First-principles data

When TlNiCl3 (space group P63/mmc) is calculated with DFT-r2SCAN, the unit cell volume (Z = 2) is 238.9 Å³.
We ran DFT-HSE06 on Li2Hg2TeSe (space group C2/m) and found that its unit cell volume (24 atoms) is 649.1 Å³.
When CuSn (space group P6/mmm) is calculated with TM, the unit cell volume (6 atoms) is 110.9 Å³.
When TaAl5 (space group P-3m1) is calculated with DFT-PBE, the unit cell volume is 203.1 Å³ and the number of formula units Z is 2.
When La3IrPt2Sn3 (space group P-62m) is calculated with DFT-r2SCAN, the unit cell volume is 212.8 Å³ and the number of formula units Z is 1.
When Gd4IrTe3 (space group R-3m) is calculated with r²SCAN+rVV10, the unit cell volume (hexagonal axes) is 683.5 Å³ and the number of formula units Z is 3.
We ran DFT-PBEsol on Au3Ag8 (space group C2/m) and found that its unit cell volume is 367.7 Å³ and its number of formula units Z is 2.
We ran DFT (LDA) on SnPbSeTe (space group P4/mmm) and found that its unit cell volume (Z = 1) is 116.1 Å³.
When HfB2O5 (space group P21/c) is calculated with DFT-r2SCAN, the unit cell volume is 271.7 Å³, the number of atoms in the cell is 32 and the volume per atom is 8.490 Å³.
When W3MnSi8 (space group P4/mmm) is calculated with DFT-r2SCAN, the unit cell volume is 156.7 Å³ and the number of formula units Z is 1.
We ran DFT-r2SCAN on Ca3HgF8 (space group Pm-3m) and found that its unit cell volume (Z = 1) is 165.0 Å³.
When RuIrNi2Si8 (space group P4/mmm) is calculated with DFT-PBEsol, the unit cell volume is 167.9 Å³ and the number of formula units Z is 1.
We ran vdW-DF3-opt2 on Zn3Ge (space group Pm-3m) and found that its unit cell volume is 63.44 Å³ and its number of atoms in the cell is 4.
When IBr (space group Cmcm) is calculated with r²SCAN+D4, the unit cell volume is 304.2 Å³ and the number of formula units Z is 4.
We ran DFT-r2SCAN on Mg2AuN (space group R3m) and found that its unit cell volume (hexagonal axes, Z = 3) is 171.2 Å³ and its volume per atom is 14.26 Å³.
We ran DFT-r2SCAN on Sc12C5S7 (space group P2/m) and found that its unit cell volume (Z = 1) is 375.4 Å³.